First-principles data

Boltzmann equation in the hybrid HSE06 run on SnCd₃Na₂O₆ (space group Fddd), temperature: 300 finished: mean phonon thermal conductivity at 300 K from Boltzmann transport with the HSE06 hybrid functional = 1.80 W/m·K, HSE06-BTE phonon thermal conductivity at 300 K, minimised over all directions = 1.45 W/m·K, max-to-min anisotropy ratio of the phonon thermal conductivity at 300 K from HSE06 BTE calculations = 1.43, mean ratio of phonon linewidth to phonon frequency at 300 K from the Boltzmann equation with HSE06 force constants = 4.18 %, relative weight of the Wigner coherence term in κ_lat at 300 K (BTE with the HSE06 hybrid functional) = 28.44 %
Boltzmann equation in the hybrid HSE06 run on AgNiCoO4 (space group P21), temperature: 300 (remark: relaxed again into space group Pbcm) finished: mean phonon thermal conductivity at 300 K from Boltzmann transport with the HSE06 hybrid functional = 45.84 W/m·K, HSE06-BTE phonon thermal conductivity at 300 K, minimised over all directions = 10.69 W/m·K, max-to-min anisotropy ratio of the phonon thermal conductivity at 300 K from HSE06 BTE calculations = 6.15, mean ratio of phonon linewidth to phonon frequency at 300 K from the Boltzmann equation with HSE06 force constants = 1.33 %, relative weight of the Wigner coherence term in κ_lat at 300 K (BTE with the HSE06 hybrid functional) = 1.03 %
Boltzmann equation in the hybrid HSE06 run on rutile FeF₂, temperature: 300 (remark: without scattering by spins) finished: mean phonon thermal conductivity at 300 K from Boltzmann transport with the HSE06 hybrid functional = 8.77 W/m·K, HSE06-BTE phonon thermal conductivity at 300 K, minimised over all directions = 7.84 W/m·K, max-to-min anisotropy ratio of the phonon thermal conductivity at 300 K from HSE06 BTE calculations = 1.35
Boltzmann equation in the hybrid HSE06 run on Be₂ZnTe₃ (space group Cc), temperature: 300 finished: mean phonon thermal conductivity at 300 K from Boltzmann transport with the HSE06 hybrid functional = 18.12 W/m·K, HSE06-BTE phonon thermal conductivity at 300 K, minimised over all directions = 16.89 W/m·K, max-to-min anisotropy ratio of the phonon thermal conductivity at 300 K from HSE06 BTE calculations = 1.13, mean ratio of phonon linewidth to phonon frequency at 300 K from the Boltzmann equation with HSE06 force constants = 0.48 %, relative weight of the Wigner coherence term in κ_lat at 300 K (BTE with the HSE06 hybrid functional) = 0.56 %